tetragonal CdZnSe₂ (No. 115) by r2SCAN meta-GGA (remark: signs depend on the cell's orientation) → second-harmonic coefficient (d31) -26.6 pm/V
Mg2MoO4(SeO3) (P21) by r2SCAN meta-GGA (remark: signs depend on the cell's orientation) → second-harmonic coefficient (d16) 0.82 pm/V, second-harmonic coefficient (d23) 0.29 pm/V, second-harmonic coefficient (d22) -0.24 pm/V, second-harmonic coefficient (d14) -0.03 pm/V